Computed values

When half-doped lanthanum strontium manganite (SrLaMn₂O₆) in Imm2, no. 44 is calculated with r²SCAN+U, the resistivity times mean free path along worst axis is 33.3 ×10⁻¹⁶ Ω m² and the spin polarisation of current is 100 %.